Computed values

PBEsol+DMFT run on Y2RuP (Amm2) finished: Sommerfeld coefficient = 4.688 mJ/(mol K²)
r²SCAN run on TiPdNiGa (F-43m) finished: lowest optical phonon frequency at Γ (imaginary shown as negative) = 90.05 cm⁻¹, orientation-averaged linear thermal expansion coefficient α_L(300 K) = 13.49 10⁻⁶/K, Gruneisen gamma at 300 K = 2.460, Cp (300 K) = 99.76 J/(mol K), 298.15 K entropy = 149.28 J/(mol K)
r²SCAN run on PtPaO5 (C2/c) finished: energy above the convex hull = 123 meV atom⁻¹, crystal binding energy relative to isolated atoms = 5.82 eV/atom, DOS at the Fermi level = 0.42 per eV per atom, band value of the electronic specific heat coefficient = 6.86 mJ/(mol K²), crystallographic density D_x = 8.72 g/cm3, ΔE_f with SOC = -2.115 eV/atom
PBEsol+DMFT run on V2CO (P63/mmc) finished: Sommerfeld coefficient = 6.088 mJ/(mol K²)
PBEsol+DMFT run on CaYNi2 (P4/mmm), on the lattice of CaYPt2 finished: Sommerfeld coefficient = 6.900 mJ/(mol K²)
r²SCAN+rVV10 run on NiVTe4 (C2/m) finished: energy above the convex hull = 96 meV atom⁻¹, crystal binding energy relative to isolated atoms = 3.61 eV/atom, DOS at the Fermi level = 0.39 per eV per atom, band value of the electronic specific heat coefficient = 5.58 mJ/(mol K²), crystallographic density D_x = 6.86 g/cm3, ΔE_f with SOC = -0.302 eV/atom
PBEsol+DMFT run on Zr2Ti3VO2 (Imm2), -3.6% uniaxial strain along [010], other dimensions held finished: Sommerfeld coefficient = 14.144 mJ/(mol K²)
PBEsol+DMFT run on Ru2Ir (P6_3/mmc) finished: Sommerfeld coefficient = 6.516 mJ/(mol K²)
r²SCAN run on Ti2CS MAX phase finished: energy above the convex hull = 0.0 meV atom⁻¹, crystal binding energy relative to isolated atoms = 6.41 eV/atom, DOS at the Fermi level = 0.24 per eV per atom, band value of the electronic specific heat coefficient = 2.24 mJ/(mol K²), crystallographic density D_x = 4.66 g/cm3 [experiment: Sommerfeld coefficient = 3.8 mJ/(mol K²) (MAX phase, low-temperature heat capacity), density = 4.6 g/cm³ (211 MAX phase)]
r²SCAN run on Ni2RuRh5 (I4/mmm) finished: energy above the convex hull = 60 meV atom⁻¹, crystal binding energy relative to isolated atoms = 5.29 eV/atom, DOS at the Fermi level = 0.86 per eV per atom, band value of the electronic specific heat coefficient = 16.24 mJ/(mol K²), crystallographic density D_x = 11.56 g/cm3
r²SCAN, quasi-harmonic to first order, at constant pressure, with the electrons' part, if any run on Zr2TiO6 (Pbcn) finished: r2SCAN isobaric heat capacity at 300 K = 171.9 J/(mol K)
PBEsol+DMFT run on ZrRuZn2 (P4/mmm), on the lattice of ZrRuAu2 finished: Sommerfeld coefficient = 6.848 mJ/(mol K²)
PBEsol+DMFT run on Rh7Co2 (P-31m) (remark: not the ground state) finished: Sommerfeld coefficient = 56.457 mJ/(mol K²)
r²SCAN+rVV10 run on Cd2Sn2AsP3 (C2) finished: vibrational entropy S_vib at T = 50 K = 44.0 J/(mol K), vibrational entropy S_vib at T = 100 K = 105.6 J/(mol K), vibrational entropy S_vib at T = 200 K = 204.8 J/(mol K), vibrational entropy S_vib at T = 298 K = 275.2 J/(mol K), vibrational entropy S_vib at T = 600 K = 408.0 J/(mol K), vibrational entropy S_vib at T = 1000 K = 508.8 J/(mol K)
r²SCAN run on MnNi5Pt6 (Cmmm) finished: energy above the convex hull = 13 meV atom⁻¹, crystal binding energy relative to isolated atoms = 5.28 eV/atom, DOS at the Fermi level = 0.88 per eV per atom, band value of the electronic specific heat coefficient = 25.0 mJ/(mol K²), crystallographic density D_x = 15.7 g/cm3, ΔE_f with SOC = -0.221 eV/atom
PBEsol+DMFT run on VP4 (C2/c), +0.5% biaxial strain in the (100) plane finished: Sommerfeld coefficient = 9.170 mJ/(mol K²)
r²SCAN run on Ag9GaAl2 (P4/mmm) finished: energy above the convex hull = 49 meV atom⁻¹, crystal binding energy relative to isolated atoms = 2.99 eV/atom, DOS at the Fermi level = 0.27 per eV per atom, band value of the electronic specific heat coefficient = 7.8 mJ/(mol K²), crystallographic density D_x = 9.05 g/cm3
r²SCAN run on Ba3GaSn2O9 (P-3m1) finished: energy above the convex hull = 78 meV atom⁻¹, crystal binding energy relative to isolated atoms = 5.08 eV/atom, DOS at the Fermi level = 0.41 per eV per atom, band value of the electronic specific heat coefficient = 14.7 mJ/(mol K²), crystallographic density D_x = 6.96 g/cm3, ΔE_f with SOC = -2.342 eV/atom
r²SCAN run on Sc3Ni4Zn2 (C2/m) finished: energy above the convex hull = 72 meV atom⁻¹, crystal binding energy relative to isolated atoms = 4.15 eV/atom, DOS at the Fermi level = 0.59 per eV per atom, band value of the electronic specific heat coefficient = 12.60 mJ/(mol K²), crystallographic density D_x = 6.05 g/cm3
r²SCAN+rVV10 run on non-crystalline La0.71Zr0.29Ox (remark: a learned potential made the glass) finished: vibrational entropy (300 K) = 2.93 k_B per atom, zero-point energy (ZPE) = 53.7 meV atom⁻¹
PBEsol+DMFT run on Rb2ScRuO6 (Fm-3m) finished: Sommerfeld coefficient = 15.55 mJ/(mol K²)
r²SCAN run on Hf3RhPd2Ga3 (P-6) finished: energy above the convex hull = 0.0 meV atom⁻¹, crystal binding energy relative to isolated atoms = 5.40 eV/atom, DOS at the Fermi level = 0.22 per eV per atom, band value of the electronic specific heat coefficient = 4.68 mJ/(mol K²), crystallographic density D_x = 11.6 g/cm3, ΔE_f with SOC = -0.813 eV/atom
r²SCAN run on Pd5Al3 with Ni on 8 of 20 Pd sites and Zn on 5 of 12 Al sites (remark: it fails the test of stability) finished: relative formation volume = -6.11 %, energy of formation ΔE_f = -0.5791 eV/atom, formation energy relative to competing phases = 0.0578 eV/atom
r²SCAN run on LiNiUSe3 (P21/m) finished: energy above the convex hull = 46 meV atom⁻¹, crystal binding energy relative to isolated atoms = 4.38 eV/atom, DOS at the Fermi level = 0.41 per eV per atom, band value of the electronic specific heat coefficient = 5.82 mJ/(mol K²), crystallographic density D_x = 7.01 g/cm3, ΔE_f with SOC = -1.171 eV/atom
r²SCAN+rVV10 run on RbTbCdTe3 (Cmcm) finished: C_V at 50 K = 88.8 J/(mol K), C_V at 100 K = 127.8 J/(mol K), C_V at 200 K = 143.4 J/(mol K), C_V at 298 K = 147.0 J/(mol K), C_V at 600 K = 148.8 J/(mol K), C_V at 1000 K = 149.4 J/(mol K)
r²SCAN run on FeRhAl2 (P4/mmm) finished: energy above the convex hull = 45 meV atom⁻¹, crystal binding energy relative to isolated atoms = 4.98 eV/atom, DOS at the Fermi level = 0.40 per eV per atom, band value of the electronic specific heat coefficient = 3.80 mJ/(mol K²), crystallographic density D_x = 6.84 g/cm3
PBEsol+DMFT run on TiTaSb (I4/mmm) finished: Sommerfeld coefficient = 5.001 mJ/(mol K²)
r²SCAN+rVV10 run on Cs2CuNbSe4 (Fddd) finished: C_V at 50 K = 100.8 J/(mol K), C_V at 100 K = 149.6 J/(mol K), C_V at 200 K = 181.6 J/(mol K), C_V at 298 K = 190.4 J/(mol K), C_V at 600 K = 197.6 J/(mol K), C_V at 1000 K = 198.4 J/(mol K)
PBEsol+DMFT run on Rb2PdPtO4 (Amm2), +2.4% biaxial strain in the (100) plane finished: Sommerfeld coefficient = 31.488 mJ/(mol K²)
r²SCAN run on Pd5Cu2Si (Pbam) finished: energy above the convex hull = 6 meV atom⁻¹, crystal binding energy relative to isolated atoms = 4.48 eV/atom, DOS at the Fermi level = 0.40 per eV per atom, band value of the electronic specific heat coefficient = 7.52 mJ/(mol K²), crystallographic density D_x = 10.42 g/cm3
r²SCAN run on CuMnVS4 (Imma) finished: energy above the convex hull = 0.0 meV atom⁻¹, crystal binding energy relative to isolated atoms = 4.29 eV/atom, DOS at the Fermi level = 0.32 per eV per atom, band value of the electronic specific heat coefficient = 5.25 mJ/(mol K²), crystallographic density D_x = 4.12 g/cm3
r²SCAN+U run on Bi3FeO7 (P2_1) finished: vibrational entropy S_vib at T = 50 K = 30 J/(mol K), vibrational entropy S_vib at T = 100 K = 86 J/(mol K), vibrational entropy S_vib at T = 200 K = 190 J/(mol K), vibrational entropy S_vib at T = 298 K = 274 J/(mol K), vibrational entropy S_vib at T = 600 K = 447 J/(mol K), vibrational entropy S_vib at T = 1000 K = 583 J/(mol K)